DFT results

| compound | functional | net moment per formula unit [μB] |
|---|---|---|
| double perovskite Ca₂ScNbO₆ | DFT-r2SCAN | 0.00 |